When Mo2O2(PO4)(P2O7) (space group C2/c) is calculated with r²SCAN+U, the CBM effective mass is 4.10 m_0.
We ran HSE06 + SOC on an AlAs/InP heterostructure grown on In₀.₂₅Ga₀.₇₅As(110) and found that its CBM of InP relative to AlAs is -0.323 eV, its VBM of AlAs relative to InP is -0.168 eV, its calculated band gap of AlAs is 1.92 eV and its calculated band gap of InP is 1.43 eV.
We ran DFT (PBEsol) on Co2 Sb1 Si1 Y1 (space group I4mm) and found that its lowest zone-centre optic mode frequency (negative when imaginary) is 136.5 cm^-1.
We ran r²SCAN with HSE06 band edges on O vacancy in BaMgO2 (space group P4/nmm) (site 2a at 0.75 0.25 0) (remark: further charges may be stable) and found that its double donor level (2+/+) above Ev is 2.92 eV, its double donor level (2+/+) below Ec is 1.27 eV, its donor level (+/0) above Ev is 3.60 eV and its donor level (+/0) below Ec is 0.59 eV.
We ran PET-OMat-S (machine-learned potential) on platinum digermanide (space group Pnnm) and found that its lowest zone-centre optic mode frequency (negative when imaginary) is 62.62 cm^-1.
When Mn1 Ni2 Rh3 (space group Cmmm) is calculated with DFT (r2SCAN), the Mn 3d partial density of states at the Fermi level per eV per Mn atom is 0.37, the Ni 3d partial density of states at the Fermi level per eV per Ni atom is 1.04 and the Rh 4d partial density of states at the Fermi level per eV per Rh atom is 1.15.
When Hf2 S4 Se2 V1 (space group P3m1) (same cell size and shape as Mo₂VS₄Se₂) is calculated with PBEsol+DMFT, the maximum dynamically screened moment of a d shell in the paramagnetic state is 0.531 μ_B, the instantaneous d-shell moment (maximum over sites) is 1.862 μ_B and the quasi-particle mass in units of the bare band mass is 1.504.
We ran r²SCAN + SOC on Cr1 Cu1 S4 Tl2 (space group Fddd) and found that its Cu orbital magnetic moment (spin quantization axis along a) is 0.011 μ_B, its Cr orbital magnetic moment (spin quantization axis along a) is -0.006 μ_B and its Cu orbital moment for magnetization along the b axis is 0.008 μ_B.
When the neutral point defect V_In in indium(III) arsenate (space group I4₁/amd) (calculated in a cell of 36 atoms) is calculated with mTASK (remark: doubtful), the calculated max. energy gap near EF is 1.548 eV and the calculated energy gap between occupied and unoccupied states is 1.271 eV.
When the (001) surface of ZrCuSiAs (space group P4/nmm) (ending in 2 Cu over As and, on the other side, ending in As over Zr) is calculated with DFT (r2SCAN), the surface energy averaged over both terminations is 1.51 J m⁻² and the mean surface stress (fxx + fyy)/2 (tension positive) is 1.5 N/m.
We ran DFT (r2SCAN) on YMg4Pd5 (space group P4/mmm) and found that its bare conduction-electron plasma energy Ep is 5.74 eV, its minimum principal-axis bare plasma energy ħω_p,min is 5.58 eV, its lowest-energy plasmon is 12.25 eV, its LSPR quality factor −ε′/ε″ (λ = 633 nm) is 0.98, its solar absorptance of an opaque sample is 27 % and its visible light transmission (VLT) through a 10 nm film is 40 %.
We ran SevenNet-0 (machine-learned potential) on Ge2 Ni1 Pt1 Si2 (space group R3̄m) and found that its average volume per atom is 16 Å³ per atom.
We ran py-sc-fermi, on r²SCAN's energies with HSE06's band edges on post-perovskite magnesium metasilicate and found that its depth of EF below the CBM at 300 K is 1.78 eV and its log10 of the dissolved n-type dopant concentration (atoms/cm³) is 20.3.
When Ga1 Pt1 Ti2 (space group P4/mmm) is calculated with DFT (r2SCAN), the total magnetic moment per atom is 0.0 μB per atom.
When the (011̄5) surface of Al3 Fe1 O8 Zn2 (space group R3̄m) (terminated by a half-occupied layer of Al over 2 O, from the bulk band edges) is calculated with r²SCAN+U, the E_vac − E_CBM is 4.0 eV.
We ran DFT (r2SCAN) on O8 Sr3 Ta2 (space group R3̄m) and found that its electron DOS mass mde is 0.45 m_0, its effective conduction band density of states (300 K) is 7.5e+18 cm⁻³, its splitting between the lowest and second-lowest conduction bands is 1.00 eV, its effective mass of holes is 3.1 m_0, its m*_DOS,h is 11 m_0 and its valence-band effective DOS at 300 K is 9.1e+20 cm⁻³.
We ran DFT (r2SCAN) on Cr3 N1 Ru1 (space group Pm3̄m) and found that its Cr 3d partial density of states at the Fermi level per eV per Cr atom is 0.94, its Ru 4d partial density of states at the Fermi level per eV per Ru atom is 1.42 and its N 2p partial density of states at the Fermi level per eV per N atom is 0.12.
When C2 N5 Nb6 Ti1 (space group Imm2) is calculated with DFT (LDA) (remark: doubtful: it includes the strain energy of another functional's geometry), the ΔEf is -1.4 eV per atom.
When Bi1 Pt1 Sc1 (space group F4̄3m) is calculated with DFT (LDA), the polycrystalline longitudinal sound velocity is 3.997 km/s, the aggregate shear-wave velocity VS is 2.064 km/s and the Debye temperature ΘD from the average sound velocity is 246.8 K.
We ran DFT (r2SCAN) on NbSb (space group P213) and found that its real permittivity ε′ at 633 nm is 7.7 and its dielectric loss factor ε″ at 633 nm wavelength is 21.
We ran DFT (r2SCAN) on Au3 Cu1 La1 (space group Cmcm) and found that its ΔEf is -0.5 eV per atom.
We ran r²SCAN+rVV10 on C₁₅H₁₄N₄O₄ (space group P1̄) and found that its number of 2p electrons per nitrogen atom in filled states is 2.6 and its barycentre of the filled part of the N 2p band referenced to the valence band edge Ev is -6.51 eV.
We ran DFT (r2SCAN) on the (011) surface of B4 Sc1 Ti1 (space group Pmmm) and found that its vacuum work function is 2.9 eV.
When WIr2 (space group Cmcm) is calculated with DFT (r2SCAN), the ρλ product along the least favorable axis is 12.0 ×10⁻¹⁶ Ω m².
When the point defect V_S in sodium lutetium sulfide (space group R3̄m) (defect formation energy minimized over growth conditions) is calculated with r²SCAN with HSE06 band edges (remark: further charges may be stable), the formation energy ΔEf with the Fermi level at the center of the bandgap is -0.27 eV.
When Pd6Pt2Bi (space group C2/m) is calculated with DFT (r2SCAN), the electronic DOS at the Fermi energy is 0.97 per eV per atom.
We ran r²SCAN + SOC on Mn1 Pt2 Ti1 (space group P4/mmm) and found that its magnetocrystalline anisotropy K is 2.76 MJ/m³, its E_MCA is 1.0 meV per magnetic atom, its anisotropy field is 12 T, its magnetic hardness parameter is 3.28, its theoretical (BH)_max is 64 kJ/m³ and its spin-only saturation magnetization μ₀M_s is 0.57 T.
We ran r²SCAN+rVV10 on C7H4N2F2 (space group P-1) and found that its energy above hull (E_hull) is 361 meV atom⁻¹, its E_coh per atom is 5.20 eV per atom and its ρ_calc is 1.64 g cm⁻³.
When Hf2CrB2 (space group P4/mbm) is calculated with DFT (r2SCAN), the number of 5d electrons per hafnium atom in filled states is 3.0, the occupied Hf 5d band center relative to the Fermi level is -2.81 eV, the number of 3d electrons per chromium atom in filled states is 5.0, the occupied Cr 3d band center relative to the Fermi level is -2.04 eV, the number of 2p electrons per boron atom in filled states is 2.6 and the occupied B 2p band center relative to the Fermi level is -3.09 eV.
We ran DFT (r2SCAN) on TbRhO3 (space group Pnma) and found that its G-modulus is 78.1 GPa, its tensile modulus is 208 GPa, its Poisson's ratio (μ) is 0.33, its ρ_calc is 8.97 g cm⁻³, its K is 204 GPa and its universal anisotropy is 0.89.
When the (110) surface of Ta5W11 (space group Pm) is calculated with DFT (r2SCAN), the specific surface energy is 3.3 J m⁻².
We ran HISS+SOC on Cd1 I4 Li2 (space group Cmmm) and found that its calculated minimum direct band gap is 3.257 eV.